{"formula": "CoPdTiZn", "sg": "P4mm", "xc": "r²SCAN", "mean atoms-in-molecules (AIM) charge on Ti [e]": 1.43, "mean atoms-in-molecules (AIM) charge on Co [e]": -0.69, "mean atoms-in-molecules (AIM) charge on Pd [e]": -0.92, "mean atoms-in-molecules (AIM) charge on Zn [e]": 0.18}
{"formula": "RbLaSnS4", "sg": "P21/m", "xc": "r²SCAN+rVV10", "mean atoms-in-molecules (AIM) charge on Rb [e]": 0.85, "mean atoms-in-molecules (AIM) charge on La [e]": 1.96, "mean atoms-in-molecules (AIM) charge on Sn [e]": 1.53, "mean atoms-in-molecules (AIM) charge on S [e]": -1.08}
{"formula": "AgBa2Zn2", "sg": "Amm2", "xc": "r²SCAN", "mean atoms-in-molecules (AIM) charge on Ba [e]": 1.12, "mean atoms-in-molecules (AIM) charge on Ag [e]": -0.84, "mean atoms-in-molecules (AIM) charge on Zn [e]": -0.70}
{"formula": "Nd2GeO5", "sg": "P21/c", "xc": "r²SCAN", "mean atoms-in-molecules (AIM) charge on Nd [e]": 2.25, "mean atoms-in-molecules (AIM) charge on Ge [e]": 2.42, "mean atoms-in-molecules (AIM) charge on O [e]": -1.38}